First-principles data

Formula  Space group  Method  Result
magnesium niobate  C2/m  r²SCAN  linear pressure coefficient of Eg -1.1 meV/GPa; calculated V(dE_g/dV) 0.13 eV; calculated direct band gap deformation potential ∂Eg,dir/∂ln V -0.14 eV; bulk modulus 113 GPa
CuNbP2O8  P2_1/m  r²SCAN  linear pressure coefficient of Eg 21.7 meV/GPa; calculated V(dE_g/dV) -0.86 eV; calculated direct band gap deformation potential ∂Eg,dir/∂ln V 1.43 eV; bulk modulus 39.6 GPa
RhCo5O8  R-3m  r²SCAN+U  linear pressure coefficient of Eg 7.1 meV/GPa; calculated V(dE_g/dV) -1.46 eV; calculated direct band gap deformation potential ∂Eg,dir/∂ln V -1.46 eV; relative change in magnetic moment per unit volumetric strain, (dM/M)/(dV/V) 1.62; bulk modulus 207 GPa
ordered Mg0.5Cd0.5Se  R3m  r²SCAN+rVV10  linear pressure coefficient of Eg 54.2 meV/GPa; calculated V(dE_g/dV) -2.82 eV; calculated direct band gap deformation potential ∂Eg,dir/∂ln V -2.82 eV; bulk modulus 52.1 GPa
C12H9ClMnN8  P-1  r²SCAN+rVV10  linear pressure coefficient of Eg -50.1 meV/GPa; calculated V(dE_g/dV) 0.69 eV; calculated direct band gap deformation potential ∂Eg,dir/∂ln V 0.68 eV; relative change in magnetic moment per unit volumetric strain, (dM/M)/(dV/V) -0.01; bulk modulus 13.7 GPa
Cs8As2Te  Immm  r²SCAN+rVV10  linear pressure coefficient of Eg 60.4 meV/GPa; calculated V(dE_g/dV) -0.85 eV; calculated direct band gap deformation potential ∂Eg,dir/∂ln V -1.32 eV; bulk modulus 14.0 GPa
NbSeBr3  P2/c  r²SCAN+rVV10  linear pressure coefficient of Eg -47.8 meV/GPa; calculated V(dE_g/dV) 0.77 eV; calculated direct band gap deformation potential ∂Eg,dir/∂ln V 0.34 eV; bulk modulus 16.1 GPa
potassium pyrophosphate  P6_3/mmc  r²SCAN  linear pressure coefficient of Eg 48.6 meV/GPa; calculated V(dE_g/dV) -2.05 eV; calculated direct band gap deformation potential ∂Eg,dir/∂ln V -2.05 eV; bulk modulus 42.1 GPa
cuspidine (Ca4Si2O7F2)  -  r²SCAN  linear pressure coefficient of Eg 49.1 meV/GPa; calculated V(dE_g/dV) -4.60 eV; calculated direct band gap deformation potential ∂Eg,dir/∂ln V -5.14 eV; bulk modulus 93.6 GPa
SrGeV2O8  C2/m  r²SCAN  linear pressure coefficient of Eg 27.7 meV/GPa; calculated V(dE_g/dV) -1.58 eV; calculated direct band gap deformation potential ∂Eg,dir/∂ln V -0.39 eV; bulk modulus 56.9 GPa
VTa9O25  I-4  r²SCAN  linear pressure coefficient of Eg 20.8 meV/GPa; calculated V(dE_g/dV) -3.85 eV; bulk modulus 185 GPa
CuGaS2O8  C2/m  r²SCAN  linear pressure coefficient of Eg -219 meV/GPa; calculated V(dE_g/dV) 4.92 eV; calculated direct band gap deformation potential ∂Eg,dir/∂ln V 4.41 eV; bulk modulus 22.4 GPa
Ca4O(PO4)2  P21  r²SCAN  linear pressure coefficient of Eg 33.3 meV/GPa; calculated V(dE_g/dV) -2.81 eV; calculated direct band gap deformation potential ∂Eg,dir/∂ln V -2.78 eV; bulk modulus 84.4 GPa
Sr2CaF7  C2/m  r²SCAN  linear pressure coefficient of Eg 5.6 meV/GPa; calculated V(dE_g/dV) -0.44 eV; calculated direct band gap deformation potential ∂Eg,dir/∂ln V -0.50 eV; relative change in magnetic moment per unit volumetric strain, (dM/M)/(dV/V) 0.05; bulk modulus 78.1 GPa
TiMnCaSrO6  P4mm  r²SCAN+U  linear pressure coefficient of Eg 24.5 meV/GPa; calculated V(dE_g/dV) -4.50 eV; calculated direct band gap deformation potential ∂Eg,dir/∂ln V -4.51 eV; relative change in magnetic moment per unit volumetric strain, (dM/M)/(dV/V) 0.40; bulk modulus 183 GPa
AgB2AsO6  C2/c  r²SCAN+rVV10  linear pressure coefficient of Eg 78.1 meV/GPa; calculated V(dE_g/dV) -3.08 eV; calculated direct band gap deformation potential ∂Eg,dir/∂ln V -2.92 eV; bulk modulus 39.5 GPa